Q: What does DFT-PBEsol give for LiIO3 (P63)?
A: The lattice parameter along the a axis is 5.414 Å and the c lattice constant is 5.086 Å.
Experiment gives it a = 5.481, c = 5.171 Å (α, single crystal).

Q: What does DFT-PBEsol give for LuScNb2O8 (I-4m2)?
A: The direction-averaged optical dielectric constant is 4.499, the orientationally averaged refractive index in the long-wavelength limit is 2.121 and the n_e − n_o is 0.138.

Task: estimate the DFT-r2SCAN result for Sr4Ga3Si (Pmm2, #25).
Answer: single-crystal elastic constant C44 23.8 GPa, single-crystal elastic constant C55 23.9 GPa and single-crystal elastic constant C66 31.8 GPa

Q: What does DFT-r2SCAN give for CaAu2O4 (I41/a, #88)?
A: The shear modulus μ is 53.2 GPa, the Young modulus is 138 GPa, the Poisson ratio (ν) is 0.30, the D_calc is 9.09 g/cm³, the bulk modulus B is 113 GPa and the elastic anisotropy (universal index) is 0.54.

Task: estimate the r2SCAN+rVV10 result for the (103) surface of chalcopyrite magnesium silicon arsenide.
Answer: surface formation energy 0.97 J m⁻²

Task: estimate the DFT-r2SCAN result for wurtzite boron phosphide (+2% axial strain in the [11-20] direction).
Answer: lowest ω_opt(Γ) (< 0 if imaginary) 222.7 cm^-1, Tr(κ_L)/3 at 300 K 351.1 W/mK, phonon thermal conductivity perpendicular to the c-axis at 300 K 367.3 W/mK, κ_L,c(300 K) 318.6 W/mK and mean κ_lat of the monoisotopic crystal at T = 300 K 378.7 W/mK
Experiment gives unstrained BP (F-43m) a thermal conductivity of 540 W/(m K) and a thermal conductivity of 490 W/(m K). Experiment gives unstrained BP (cubic, F-43m) a thermal conductivity of 500 W/(m K) (298 K).

Q: What does DFT-r2SCAN give for Pb2NbO2(SeO3)2Cl (P21, #4)?
A: The formation energy from the elements is -1.57 eV atom⁻¹.

Q: What does r2SCAN+U give for YCo2CmO6 (Pmc21)?
A: The m_h* along b is 4.0 m0, the effective mass of holes in the c direction is 14 m0 and the m_h* (∥ a) is 26 m0.

Task: estimate the DFT-PBEsol result for Sr11Ga4Sn3 (Fm-3m, #225).
Answer: magnetic moment 0.00 μB/atom

Task: estimate the DFT-r2SCAN result for MgZnPtO4 (Imma, #74).
Answer: static relative permittivity 9.4

Task: estimate the the Bethe-Salpeter equation (on r2SCAN's bands) result for SrTe3O8 (P42/m, #84) (gap: G0W0).
Answer: BSE binding energy of the lowest singlet exciton 0.435 eV, splitting between the lowest singlet and the lowest bright exciton 195 meV, energy spacing from the lowest singlet exciton (S_1) to the first nondark one 195 meV, total oscillator strength of the lowest bright exciton 2.70 per nm³, f_osc (first bright exciton, optimal polarization) 8.1 per nm³ and exciton singlet–triplet splitting 155.9 meV

Task: estimate the r2SCAN+U result for Cu3Ti3O8 (C2/m, #12) (remark: the magnetic order is undecided).
Answer: magnetic moment 0.07 μB/atom